Computed values

Within HSE, K5Cu7O6 [Immm] is found to have a volume of the unit cell of 1404 Å³ and a number of atoms in the cell of 72.